Mg2ZnO3 (I4/mmm) by HSE06 hybrid DFT => calculated band gap 4.33 eV
RhNi2Te6 (11-20) (P-31m), d_slab = 13.4 Å by HSE06 hybrid DFT => calculated band gap 0.00 eV
C4H8ErNO8 (P21) by HSE06 hybrid DFT (remark: 4f levels left out) => calculated band gap 6.25 eV
carborundum (P63) by HSE06 hybrid DFT => calculated band gap 3.28 eV [experiment: SiC (6H, P63mc): band gap 2.86 eV (298 K, indirect)]
La4SnGe3 (Cm), -3% biaxial strain in the (010) plane by HSE12s => calculated band gap 0.00 eV
GeSi7C2 (R3m), at 2 GPa by HSE06 hybrid DFT => calculated band gap 0.00 eV
K2LiVAs2 (Ibam) by HSE06 hybrid DFT => calculated band gap 0.73 eV
Ge6SSe4Te (Cm), under an applied pressure of 3 GPa by HSE06 hybrid DFT => calculated band gap 0.42 eV